Simulation summary

compound & space group & functional & remark & result & experiment \\
\hline
Ge3 Si1 Sn2 & Cm & r2SCAN meta-GGA & - & E_form 0.06 eV atom⁻¹ & - \\
ytterbium tantalate (YbTaO4) & P2/c & HSE06 hybrid DFT & - & optical dielectric constant 4.19; refractive index n 2.05; birefringence magnitude 0.083; below-gap reflectance 0.118; electronic part of the polarisability (αel) 8.78 Å³ per formula unit & - \\
Hf-La-Ta-O glass (cation ratio Hf:La:Ta = 90:5:5) & - & r2SCAN+rVV10 & a learned potential made the glass & Cahill–Pohl κ_min at room temperature 0.89 W/m-K; κ_min (Cahill-Pohl, high-T limit) 0.98 W/m-K; longitudinal sound velocity vl 4.70 km/s; shear-wave velocity VS 2.45 km/s & - \\
Cu1 Pt6 W1 & P4/mmm & r2SCAN meta-GGA & - & mean Bader effective charge QB of W 1.47 e; mean Bader effective charge QB of Pt -0.32 e; mean Bader effective charge QB of Cu 0.43 e & - \\
Ca2 Ge1 Si2 & C2/m & r2SCAN meta-GGA & - & modulus of rigidity 29.0 GPa; Young's modulus E 73.3 GPa; Poisson's ratio 0.26; ρ_calc 3.06 g/cm³; bulk modulus under hydrostatic loading 50.1 GPa; universal elastic anisotropy index 0.95 & - \\
Ca2 Cu4 Ge3 Zn1 & P-4m2 & r2SCAN meta-GGA & - & mean Bader effective charge QB of Ca 1.41 e; mean Bader effective charge QB of Cu -0.32 e; mean Bader effective charge QB of Zn 0.05 e; mean Bader effective charge QB of Ge -0.53 e & - \\
Ag2 Br2 Cd1 Cl2 & Pmn21 & r2SCAN+rVV10 & - & number of 3p electrons per chlorine atom in filled states 5.6; centroid of the occupied Cl 3p PDOS (E_VBM = 0) -2.85 eV & - \\
Ga5 Mg6 N1 & R-3c & r2SCAN meta-GGA & - & nearest-neighbour bond length d(Mg–N) 2.17 Å; first-neighbor distance r(Ga–Ga) 2.66 Å & - \\
Co1 Fe4 Ni1 & C2/m & r2SCAN meta-GGA & - & total magnetic moment per atom 2.35 μB per atom & - \\
In1 Sb1 Se4 & P2/m & r2SCAN+rVV10 & - & total magnetic moment per atom 0.00 μB per atom & - \\
H8 K1 N3 & C2221 & HSE06 hybrid DFT & - & optical dielectric constant 2.41; refractive index n 1.55; birefringence magnitude 0.107; below-gap reflectance 0.047; electronic part of the polarisability (αel) 8.14 Å³ per formula unit & - \\
AuSn & Cmcm & r2SCAN meta-GGA & - & ρ_calc 11.8 g/cm³ & AuSn (δ, NiAs type, P63/mmc): density = 11.74 g/cm³ \\